DFT results

When MnCoRhZn in F-43m, No. 216 is calculated with r2SCAN, the mean Bader effective charge Q_B of Mn is 0.71 e, the mean Bader effective charge Q_B of Co is -0.06 e, the mean Bader effective charge Q_B of Rh is -0.90 e and the mean Bader effective charge Q_B of Zn is 0.25 e.
When Ca2CoZnN in P4/mmm, No. 123 is calculated with r2SCAN, the L* (CIELAB colour) is 73, the a* coordinate in CIELAB color space is 0.00, the CIELAB yellow-blue coordinate b* is 3 and the CIELAB chroma is 3.
When In5As3Se3 in Pmm2, No. 25 is calculated with G0W0 with spin-orbit coupling, the calculated energy gap is 1.01 eV.
When XA-type Fe2CoSi (+0.75% biaxial strain in the (001) plane) is calculated with r2SCAN (remark: without LO-TO splitting), the highest Γ-point phonon frequency is 340 1/cm.
We ran r2SCAN+U+rVV10 on NiV2F12 in P-1, No. 2 and found that its 24 component of the elastic stiffness tensor in Voigt notation is 0.5 GPa, its 25 component of the elastic stiffness tensor in Voigt notation is 0.7 GPa, its 26 component of the elastic stiffness tensor in Voigt notation is 1.4 GPa, its 34 component of the elastic stiffness tensor in Voigt notation is -1.3 GPa, its 35 component of the elastic stiffness tensor in Voigt notation is -3.9 GPa and its 36 component of the elastic stiffness tensor in Voigt notation is 2.7 GPa.
We ran r2SCAN+U on cavoite (CaV3O7) and found that its convex hull distance ΔE_hull is 1 meV per atom and its mass density is 3.53 g/cm3.
When Sc3CoAg2 in Cmmm, No. 65 is calculated with HSE06, the average DOS within approximately ±0.4 eV of the Fermi level is 0.535 states/eV per atom.
When Na4NdSm3Se8 in R-3m, No. 166 is calculated with r2SCAN+rVV10, the convex hull distance ΔE_hull is 1 meV per atom and the mass density is 5.20 g/cm3.
We ran r2SCAN with HSE06 band edges on Er on Cd's site in zinc-blende CdS in F-43m (remark: further charges may be stable; 4f levels left out) and found that its donor level (+1/0) above E_v is 2.08 eV and its donor level (+1/0) below E_c is 0.03 eV.
When SnN2F4 in P-1, No. 2 is calculated with r2SCAN+rVV10, the 24 component of the elastic stiffness tensor in Voigt notation is 0.0 GPa, the 25 component of the elastic stiffness tensor in Voigt notation is 0.2 GPa, the 26 component of the elastic stiffness tensor in Voigt notation is -0.2 GPa, the 34 component of the elastic stiffness tensor in Voigt notation is -0.4 GPa, the 35 component of the elastic stiffness tensor in Voigt notation is -0.4 GPa and the 36 component of the elastic stiffness tensor in Voigt notation is 1.0 GPa.
We ran r2SCAN on HfIr5Al4 in P4/mmm, No. 123 and found that its E_form is -1.05 eV per atom.
When a vanadium-for-Si substitution in O66.67Si33.33 glass (mean over sites) is calculated with HSE06 (remark: this method missed its lab check; a learned potential made the glass; HSE06 spreads holes too much in silica), the vertical transition level (-1 → 0) relative to the valence band maximum is 3.51 eV, the E_C − E_t, vertical transition -1 → 0 is 3.99 eV, the vertical transition level (-2 → -1) relative to the valence band maximum is 6.24 eV and the E_C − E_t, vertical transition -2 → -1 is 1.25 eV.
When InTa5S8 in C2/m, No. 12 is calculated with r2SCAN, the intraband plasma frequency is 2.37 eV, the Fermi velocity v_F (rms) is 3.08 ×10⁵ m/s, the figure of merit ρ_0λ is 30.4 ×10⁻¹⁶ Ω m², the smallest principal plasma frequency is 1.17 eV, the highest plasma frequency ω_p in any direction is 3.52 eV and the resistivity–mean free path product along the best axis is 15.8 ×10⁻¹⁶ Ω m².
When MgNiPtGa in I-4m2, No. 119 is calculated with r2SCAN, the average QTAIM atomic volume of Mg is 4.9 Å^3, the average QTAIM atomic volume of Ni is 14.1 Å^3, the average QTAIM atomic volume of Pt is 23.0 Å^3 and the average QTAIM atomic volume of Ga is 13.3 Å^3.
When S substituting for N (next to 2 Ge and 1 Hf) in HfGeN2O in Cm (1 in 14) is calculated with PBEsol (remark: doubtful), the ΔE_sub is 0.76 eV.
When Rb2ReI2Br4 in I4/m, No. 87 is calculated with r2SCAN+rVV10, the V_zz(Rb) is 0.23 ×10²¹ V/m², the quadrupole asymmetry parameter for rubidium is 0.00, the abs(C_Q) for Rb is 0.744 MHz, the highest ν_NQR(Rb) is 0.372 MHz, the V_zz(Re) is 5.54 ×10²¹ V/m² and the quadrupole asymmetry parameter for rhenium is 0.00.
We ran PBEsol on HfPd6Al in Amm2 and found that its cell volume per atom is 14.9 Å3/atom.
When the (221) surface of Ti2FeCo3Ge2 in Pn-3m is calculated with r2SCAN, the E_surf is 2.38 J/m2.
When CsKIn2Pb2 in P4mm, No. 99 is calculated with HSE06, the cell volume per atom is 39.0 Å3/atom.
When SrMg6Ge2 in P4/mmm is calculated with r2SCAN, the mean Bader effective charge Q_B of Sr is 1.38 e, the mean Bader effective charge Q_B of Mg is 0.56 e and the mean Bader effective charge Q_B of Ge is -2.38 e.
We ran r2SCAN+rVV10 on CsK3In2Cl6 in C2/m, No. 12 and found that its calculated smallest direct gap is 3.70 eV.
We ran r2SCAN on BaCu5Ga2 in Immm and found that its shortest Cu–Cu bond length is 2.37 Å, its first-neighbor distance r(Cu–Ga) is 2.39 Å and its first-neighbor distance r(Ba–Cu) is 3.28 Å.
When Ba4CaCu2Cr4F28 in C2, No. 5 is calculated with r2SCAN+U, the mean Bader effective charge Q_B of Ba is 1.77 e, the mean Bader effective charge Q_B of Ca is 1.70 e, the mean Bader effective charge Q_B of Cu is 1.45 e, the mean Bader effective charge Q_B of Cr is 2.18 e and the mean Bader effective charge Q_B of F is -0.73 e.
When LiK2BiCl6 in R3, No. 146 is calculated with HISS, the lowest zone-centre optic mode frequency (negative when imaginary) is 31.55 1/cm.